Computed values

[DFT (PBEsol)] Zr3Fe (P4/mmm), Co substituting for Fe, 1 in 8: N(E) within ~0.4 eV of E_F = 1.110 states/eV per atom, spin polarization near E_F = -0.93 %, total spin magnetic moment of the cell = 5.017 μ_B, maximum local spin moment = 0.836 μ_B
[DFT (r2SCAN)] HfCuAg2 (P21/m): E_f = -0.06 eV atom⁻¹